With DFT (PBEsol), we obtain for cubic Mg6TiO8 (Fm-3m, #225) a volume of the conventional unit cell (60 atoms) of 602.1 Å³ and a volume per atom of 10.03 Å³.
Calculations on trigonal NiCu6Zn8 (P-3m1, #164) with r2SCAN meta-GGA yield a unit-cell volume of 186.2 Å³, a number of formula units Z of 1 and a volume per atom of 12.41 Å³.
Calculations on orthorhombic GdIrSb (Pnma, #62) with r²SCAN+rVV10 yield a unit cell volume (Z = 4) of 255.6 Å³.
With DFT (PBE), we obtain for rhombohedral Li4CaCdSi2 (R-3m, #166) a conventional cell volume (hexagonal axes) of 415.2 Å³ and a number of atoms in the cell of 24.
With r2SCAN meta-GGA, we obtain for MoRu8 (I4/mmm) a cell volume V of 248.0 Å³, a number of atoms in the cell of 18 and a volume per atom of 13.78 Å³.
With MACE-MPA-0 (machine-learned potential), we obtain for MoCoGe (P-62m) a volume of the conventional unit cell of 119.3 Å³, a number of atoms in the cell of 9 and a volume per atom of 13.25 Å³.
Calculations on orthorhombic NbTaAl2 (Cmmm, #65) with HSE06 hybrid DFT yield a unit cell volume (8 atoms) of 132.4 Å³.
Calculations on orthorhombic KLiCu2Br4 (I222, #23) with CHGNet 0.3.0 (machine-learned potential) yield a conventional cell volume of 451.7 Å³ and a number of formula units Z of 2.
Calculations on Cu3GeS4 (I-42m) with DFT (PBEsol) yield a volume of the unit cell of 281.2 Å³, a number of atoms in the cell of 16 and a volume per atom of 17.58 Å³.
With PET-OMAD-S (machine-learned potential), we obtain for ScZrV2Bi2 (I4mm) a cell volume of 241.9 Å³ and a number of atoms in the cell of 12.
With r2SCAN meta-GGA, we obtain for triclinic AuO(OH) (P-1, #2) a cell volume V (Z = 2) of 93.44 Å³.
With DFT-LDA, we obtain for antiperovskite Sc3InN (Pm-3m) a volume of the unit cell of 83.11 Å³ and a number of atoms in the cell of 5.